{"compound": "TiCo2Al3", "space_group": "P4/mmm", "system": "vacancy-mediated Ti self-diffusion, path: the easiest", "method": "r2SCAN on a learned potential's paths", "migration energy [eV]": 1.52}
{"compound": "Sb(0001) on Mg2SiO4(100) (olivine structure)", "method": "r2SCAN+rVV10", "vertical distance across the interface [Å]": 2.55}
{"compound": "EuYRh2B2N2", "space_group": "P4mm", "method": "DFT (r2SCAN)", "atomic volume [Å^3/atom]": 13.1}
{"compound": "La4AgAl3", "space_group": "P4/mmm", "method": "DFT (r2SCAN)", "imaginary part of the interband dielectric function at 3 eV": 10, "imaginary part of the interband dielectric function at 5 eV": 4.5}
{"compound": "RbInSe", "space_group": "P21/m", "method": "DFT (PBEsol)", "calculated energy band gap [eV]": 0.00}
{"compound": "HoCo12B6", "space_group": "R-3m", "method": "DFT (r2SCAN)", "plasma frequency [eV]": 2.77, "root mean square (RMS) electron velocity on the Fermi surface [×10⁵ m/s]": 2.19, "ρ·λ [×10⁻¹⁶ Ω m²]": 16.9, "min. plasma freq. [eV]": 2.45, "maximum plasma frequency [eV]": 2.91, "ρ × λ (best axis) [×10⁻¹⁶ Ω m²]": 16.7}
{"compound": "MgPdPt", "space_group": "Pnma", "method": "DFT (r2SCAN)", "ρλ figure of merit along the worst transport axis [×10⁻¹⁶ Ω m²]": 18.9}
{"compound": "Ba3V2S8", "space_group": "C2/c", "method": "DFT (r2SCAN)", "density [g/cm³]": 3.72, "E_hull (compound itself excluded from the hull) [meV/atom]": -20, "crystal binding energy relative to isolated atoms [eV/atom]": 4.71}